Computed values

Q: What does r2SCAN give for Ba<sub>3</sub>Ga<sub>2</sub>Al<sub>3</sub> (P6<sub>3</sub>/mmc)?
A: The critical strain at the ideal tensile strength is 24 % and the c-axis ideal tensile strength σ<sub>ideal</sub> is 3.93 GPa.